With r²SCAN, we obtain for tetragonal LaMg2Si2 (P4/mmm, no. 123) a magnetic moment of 0.00 μB per formula unit.

Calculations on tetragonal YMn2Si2 (I4/mmm, no. 139) with SCAN yield a magnetic moment per formula unit of 0.00 μB.

With PBEsol, we obtain for orthorhombic MnS (Cmc21, no. 36) a magnetic moment per formula unit of 0.00 μB.

Calculations on Ge(TeO3)2 (P21) with r²SCAN yield a total spin moment per formula unit of 0.00 μB.